1. Zr₂GeO₂ in Cmcm: r2SCAN cell volume V (160 atoms) 2298 Å³
2. Nb₂CrMn in Fm3̄m: r2SCAN conventional cell volume (Z = 4) 230.5 Å³
3. SnGeO4 in Pmn21: vdW-DF-cx volume of the unit cell (12 atoms) 134.5 Å³
4. D03 triiron aluminide: PBE unit-cell volume (16 atoms) 189.3 Å³
5. NbCoGe in P63mc: PBEsol cell volume (6 atoms) 85.16 Å³, volume per atom 14.19 Å³
6. ZrAlC₂ in P4/mmm: LDA cell volume V 44.82 Å³, number of atoms in the cell 4
7. KCu3Se2 in C2/m: r2SCAN unit-cell volume 471.4 Å³, number of atoms in the cell 24
8. SnPbSi₄Ge₆ in Cm: PBEsol cell volume V 569.4 Å³, number of atoms in the cell 24
9. RhSn₂ in Fm3̄m: MACE-MPA-0 (machine-learned potential) cell volume V 260.4 Å³, number of atoms in the cell 12
10. SiCl₄ (tetrachlorosilane) in I4̄3m: rev-vdW-DF2 unit cell volume (Z = 2) 321.4 Å³
11. SrMg₂In₂ in I4/mmm: r2SCAN conventional cell volume (Z = 2) 280.1 Å³, volume per atom 28.01 Å³
12. In₃PAsSb in Imm2: r2SCAN unit cell volume 355.7 Å³, number of formula units Z 2
13. Sn₂Ag₃AuIn₂Bi₂ in P3m1: PBEsol cell volume 276.9 Å³, number of formula units Z 1, volume per atom 27.69 Å³
14. AlGa₂As₃ in Cm: GFN1-xTB (tight binding) conventional cell volume (12 atoms) 278.4 Å³, volume per atom 23.20 Å³
15. MgSc₃Au₂ in P4/mmm: r2SCAN volume of the conventional unit cell 123.6 Å³, number of formula units Z 1
16. ordered In₀.₇₅Ga₀.₂₅Sb in R3̄m: r2SCAN conventional cell volume (hexagonal axes) 649.0 Å³, number of atoms in the cell 24
17. CaRh₂Ge₂ in P4/nmm: PET-OMat-S (machine-learned potential) cell volume (10 atoms) 182.9 Å³
18. NbMoReWS8 in Pmm2: LDA volume of the unit cell 201.4 Å³, number of formula units Z 1, volume per atom 16.78 Å³
19. TlIO3 in R3m: rSCAN unit cell volume (hexagonal axes, 15 atoms) 273.0 Å³
20. K₂Li₂TiSe₄ in Ibam: r2SCAN cell volume V (36 atoms) 946.4 Å³
21. Na₂CdGeS₄ in I4̄2m: vdW-DF3-opt1 conventional cell volume (Z = 2) 331.4 Å³
22. LaSbAl2O6 in R32: PBEsol unit cell volume (hexagonal axes) 318.8 Å³, number of formula units Z 3
23. BaZn₂As₂ in P3̄m1: PBE volume of the conventional unit cell (Z = 1) 123.1 Å³
24. TaNb₂Os₃Rh₆ in C2/m: PBEsol cell volume V (Z = 2) 344.9 Å³
25. half-Heusler HoAuPb: PBEsol conventional cell volume (12 atoms) 312.3 Å³
26. Cd₃I₂ in C2/m: r²SCAN+D4 unit cell volume 339.8 Å³, number of formula units Z 2
27. RbNaCdF₆ in P312: r²SCAN+SOC unit cell volume 171.0 Å³, number of atoms in the cell 9
28. Sb₄Al₃P₆As in R3m: r2SCAN unit cell volume (hexagonal axes, Z = 3) 1198 Å³, volume per atom 28.53 Å³
29. InGa₂Sb₃ in Cmc2₁: r²SCANh volume of the conventional unit cell 732.0 Å³, number of formula units Z 4, volume per atom 30.50 Å³
30. Al₂N in R3̄m: HSE06+D3(BJ) unit-cell volume (hexagonal axes, 18 atoms) 189.2 Å³
31. ordered Hf₀.₅Ti₀.₅IrPt₂ in I4/mmm: r2SCAN volume of the unit cell 244.3 Å³, number of atoms in the cell 16
32. ZnN2H4Te in P21: r²SCAN+rVV10 unit-cell volume (16 atoms) 204.3 Å³